Formula; Symmetry; Theory; Result
Y2PtZn; P2_1/m; DFT-r2SCAN; total magnetic moment 0.00 μB per formula unit
Pt3IrO8; P6_3mc; DFT-r2SCAN; total spin moment 0.00 μB per formula unit